- Zn₃PdGa₃Sn₂ (P6̄2m, hexagonal): DFT-r2SCAN (remark: doubtful: it relaxed to a cell whose proportions differ from the given one's by over 8%) cell volume V 170.9 Å³, number of atoms in the cell 9